Calculated properties

| Formula | Symmetry | System | Functional | Remark | Result |
|---|---|---|---|---|---|
| platinum monoboride | P3̄m1, #164 | - | r2SCAN | - | L* 78; color coordinate a* -2; b* coordinate in CIELAB colour space 4; C* 5 |
| LiCaYMg₃N₄ | P3m1, #156 | - | HSE06 | - | calculated minimum direct energy gap 3.59 eV |
| Rh₂Ir₉Pt | P4/mmm, #123 | - | r2SCAN | - | real permittivity ε′ at 633 nm -27; imaginary relative permittivity (2nk) at 633 nm 37 |
| Y₂MoO₃(SeO₃)₃ | P1̄, #2 | point defect C_O, Wyck. 2i, x/a = 0.08, y/b = 0.6, z/c = 0.38 | r2SCAN with HSE06 band edges | further charges may be stable | trap level E_t − E_v (4+/2+) 1.77 eV; trap depth E_c − E_t (4+/2+) 2.41 eV; trap level E_t − E_v (2+/+) 2.44 eV; trap depth E_c − E_t (2+/+) 1.74 eV; trap level E_t − E_v (+/2−) 2.81 eV; trap depth E_c − E_t (+/2−) 1.37 eV |